Simulation summary

Sc2Ni2Cu (C2/c); r2SCAN; density of states at the Fermi energy: 0.60 per eV per atom
CsSrNp2O7 (cesium strontium neptunium oxide) (P4/mmm, tetragonal); r2SCAN; in-plane (ab) hole effective mass: 2.1 m_0
MoBO3 (R-3c), (10-14) surface; r2SCAN+U; surface ionization potential (IP): 5.61 eV
Ba-Co-Pt compound BaCo4Pt2 (P-3, trigonal); r2SCAN; ΔE_f: -0.31 eV/atom
NpTe2Br2 (C2/m, monoclinic); r2SCAN+rVV10; Np spin moment magnitude (with SOC): 3.30 μ_B
Al2TaNbSe8 (Immm); HSE06; calculated bandgap energy: 0.00 eV
Hf-Ti-Zn-In compound HfTiZn2In (Amm2, orthorhombic); r2SCAN; imaginary part of the interband dielectric function at 0.5 eV: 36; imaginary part of the interband dielectric function at 0.75 eV: 38; imaginary part of the interband dielectric function at 1 eV: 33; imaginary part of the interband dielectric function at 1.25 eV: 28; imaginary part of the interband dielectric function at 1.5 eV: 24; imaginary part of the interband dielectric function at 2 eV: 20
Li5InS4 (lithium indium sulfide) (Pmmn, orthorhombic); derived from AMSET without the carriers' screening of phonons (r2SCAN's bands fitted to HSE06's, with spin-orbit coupling), and from the phonons' Boltzmann equation (r2SCAN+rVV10); n-type zT_max at 600 K with κ_lat extrapolated from 300 K: 0.063
BiSb (bismuth antimonide) (P2/m, monoclinic); r2SCAN+rVV10; ΔE_f: 0.00 eV/atom
Cd4HgS4Se (Imm2, orthorhombic), (100)-oriented surface, 8.3 Å thick film; HSE06; surface electron affinity (EA): 4.17 eV
ordered Ba0.5Ca0.5As (P-6m2, hexagonal); SG4; wavenumber of the lowest-lying optical phonon at the Brillouin zone centre (negative if imaginary): 93.91 1/cm
Sc4V6C9 (scandium vanadium carbide) (Cm, monoclinic), spin polarisation off; r2SCAN; ΔE_f: -0.58 eV/atom
La2CrPd3As4 (lanthanum chromium palladium arsenide) (P-4m2, tetragonal); HSE06; calculated bandgap energy: 0.00 eV
Ag2SnTe2Se (Cmc2_1, orthorhombic); r2SCAN+SOC (remark: The undoped crystal's own electrons and holes change the coefficient by 10 μV/K or more up to 10¹⁹ per cm³ at 300 K, up to 10²⁰ at 600 K and up to 10²⁰ at 900 K, and the second set's often at heavier doping and lower temperature too. Those values, of which some even have their sign reversed, hang on the gap, and on giving electrons and holes the same relaxation time. r2SCAN usually makes a gap too narrow. HSE06 gives these bands a gap of 0.37 eV); undoped electrical conductivity over relaxation time along the a axis at 300 K: 0.093 ×10¹⁸ per Ω m s; undoped electrical conductivity over relaxation time along the a axis at 600 K: 0.60 ×10¹⁸ per Ω m s; undoped electrical conductivity over relaxation time along the a axis at 900 K: 1.2 ×10¹⁸ per Ω m s; undoped electrical conductivity over relaxation time along the b axis at 300 K: 0.17 ×10¹⁸ per Ω m s; undoped electrical conductivity over relaxation time along the b axis at 600 K: 0.97 ×10¹⁸ per Ω m s; undoped electrical conductivity over relaxation time along the b axis at 900 K: 2.1 ×10¹⁸ per Ω m s
La4Ni2Rh (Fdd2); r2SCAN; resistivity ρ at 300 K: 330.0 μΩ-cm
Cu2Pt(NH3)2(CN)6 (P-3m1); r2SCAN+rVV10; calculated density: 2.88 g/cm³